compound; space group; system; functional; remark; result; measured
Mn2Ni3Si; P63/mmc; -; r2SCAN; -; compression modulus 168 GPa; -
AlSe; Fm-3m; -; MACE-MPA-0 (machine-learned potential); -; "polycrystalline longitudinal sound velocity 4.524 km/s; polycrystalline transverse sound velocity 2.460 km/s; Debye temperature from elastic constants 299.5 K"; -
Na3Ce3InS8; R-3m; -; r2SCAN+rVV10; -; "absolute value of the nuclear quadrupole coupling constant of indium 2.46 MHz; position of the highest-frequency peak in the indium NQR spectrum 0.407 MHz"; -
Be2MgTe3; Cc; -; r2SCAN; -; "κ_L along a at 300 K (BTE, r2SCAN) 15.77 W/(m K); lattice thermal conductivity along the b axis at 300 K (BTE, r2SCAN) 14.66 W/(m K); κ_L along c at 300 K (r2SCAN-BTE) 15.45 W/(m K); thermal-conductivity-weighted median phonon mean free path at 300 K from r2SCAN BTE calculations 129.4 nm; isotropic average of the lattice thermal conductivity tensor at 300 K without isotopic disorder (phonon Boltzmann equation, r2SCAN meta-GGA) 17.26 W/(m K); Γ_4ph/Γ_total of heat-carrying phonons at 300 K (r2SCAN, BTE) 9.6 %"; -
K3Ce2VS6; C2/m; -; r2SCAN+rVV10; -; "magnetic moment at the Ce site 0.69 μB; magnetic moment at the V site 2.30 μB"; -
AsFeGe; Pmn21; -; r2SCAN; -; ΔH_f 0.05 eV per atom; -
AgCu2S4Ta; P-42m; -; r2SCAN; -; "powder SHG coefficient 3.50 pm/V; largest second-harmonic generation d coefficient for all-parallel polarisations 4.78 pm/V; Miller's delta 0.044 pm/V"; -
N3NdW; Pna21; -; HSEsol; 4f levels left out; "computed smallest valence-to-conduction band separation at the same k-point 1.71 eV; bandgap calculated with spin–orbit coupling (SOC) 1.70 eV"; -
MgGeN2; I-42d; Al on Mg's site, in equilibrium with the phases into which the crystal would decompose; r2SCAN with HSE06 band edges; -; E_form (E_F at midgap) 0.44 eV; -
Ba2CuS3; Immm; -; r2SCAN+rVV10; -; "imaginary part of the interband dielectric function at 0.5 eV 0.00; imaginary part of the interband dielectric function at 0.75 eV 0.06; imaginary part of the interband dielectric function at 1 eV 0.32; imaginary part of the interband dielectric function at 1.25 eV 0.28; imaginary part of the interband dielectric function at 1.5 eV 0.21; imaginary part of the interband dielectric function at 2 eV 1.4"; -
N5Ti8; P-4m2; -; r2SCAN; -; D(E_F) 0.49 per eV per atom; -
AgAlO2; P63/mmc; -; r2SCAN; -; "shear modulus of elasticity 64 GPa; Young's modulus of elasticity 171 GPa"; -
KMnSb; P4/nmm; at 300 K; r2SCAN+rVV10; -; "median group speed of heat-carrying modes in the direction of best heat conduction 1.5 km/s; κ-weighted median phonon lifetime for transport along the most conductive direction 14 ps"; -
HfSiW; Pnma; -; r2SCAN; -; ΔH_f -0.66 eV per atom; -
MoNi3Ti4; P4/mmm; -; r2SCAN; -; mean atomic volume 13.9 Å³ per atom; -
K2Mg2S4Sr; C2/m; -; PBEsol; -; "polycrystalline transverse sound velocity 2.261 km/s; Debye temperature from elastic constants 252.4 K"; -
ordered Hf1.5Zr0.5Rh; P4mm; -; HISS; -; mean atomic volume 18.7 Å³ per atom; -
ScRhCu4; F-43m; -; r2SCAN; -; "reflectance dip wavelength 650 nm; reflectance at the dip 48 %"; -
Ca3In4La; R-3m; -; r2SCAN; -; "free-carrier plasma energy without interband screening 4.42 eV; minimum unscreened plasma energy over polarizations 4.31 eV; plasmonic quality factor −ε_1/ε_2 at 633 nm 0.33; solar absorptivity of the opaque material 37 %; fraction of daylight transmitted by a 10-nm-thick film 24 %; avg. Im ε_inter for λ from 800 to 2500 nm 23"; -
GeIr2Ni2Si; P4mm; -; HSE06; -; electronic density of states near the Fermi level (within about 0.2 eV) 0.585 states/eV per atom; -
Ni9InSn2; P-6m2; -; r2SCAN; -; "electronic density of states near the Fermi level (within about 0.4 eV) 1.042 states/eV per atom; spin polarisation in the vicinity of the Fermi level -52.88 %; maximum spin magnetic moment on a single atom 0.823 μB"; -
CrRu4Ti3; P4/mmm; -; r2SCAN + spin-orbit coupling; -; "magneto-crystalline anisotropy energy density K_MCA 0.43 MJ/m³; E_MCA 0.30 meV per magnetic atom"; -
Ca3ZnTe4; P-43m; -; r2SCAN+rVV10; -; mean atomic volume 39.4 Å³ per atom; -
CaLa3Au4; I4/mmm; -; r2SCAN; -; "N_3d(E_F) of Ca in states/(eV·Ca atom) 0.33; N_5d(E_F) of La in states/(eV·La atom) 0.96; N_4f(E_F) of La in states/(eV·La atom) 0.13; N_5d(E_F) of Au in states/(eV·Au atom) 0.092"; -
GdNb2O6; P-1; -; r2SCAN; -; "elastic constant C24 7.7 GPa; elastic constant C25 -5.0 GPa; elastic constant C26 -9.9 GPa; elastic constant C34 4.2 GPa; elastic constant C35 16.8 GPa; elastic constant C36 3.9 GPa"; -
Na2O7Ru2; C2/m; -; HSE06; -; computed bandgap 2.28 eV; -
CuLa2S5Ti; Cmc21; -; r2SCAN; -; "elastic constant C44 32.9 GPa; elastic constant C55 56.1 GPa; elastic constant C66 43.1 GPa"; -
Ca2O10Si2TiZr; P-1; Al substituting for Ti (Al_Ti), in the growth that favours it most; r2SCAN with HSE06 band edges; -; "energy of formation for net charge 0 with the electron chemical potential at the VBM 1.73 eV; energy of formation for net charge -1 with the electron chemical potential at the VBM 3.04 eV"; -
AgCdHgY; F-43m; -; r2SCAN; -; "intraband plasma frequency 5.23 eV; RMS Fermi velocity 7.78 ×10⁵ m/s; ρλ 14.6 ×10⁻¹⁶ Ω m²"; -
rutile (O2Ti); -; -; BLYP; -; ΔH_f -3.15 eV per atom; formation enthalpy = -945 kJ/mol (rutile, 298 K)
AmMnO6Sr2; Fm-3m; -; r2SCAN+U shifted to the HSE06 gap; -; "refractive index n (λ → ∞) 2.35; high-frequency dielectric constant 5.51; refractive index at 589 nm 2.56; absorption threshold for vertical transitions at α = 1 μm⁻¹ 2.85 eV; computed absorption onset relative to the band gap 0.67 eV; absorption threshold for vertical transitions at α = 10 μm⁻¹ 2.92 eV"; -
α-quartz O2Si; -; diffusion of interstitial Mg, +2 charge state; CCSD(T) embedded in RPA+; this method missed its lab check; migration barrier along [0 0 1] 0.09 eV; -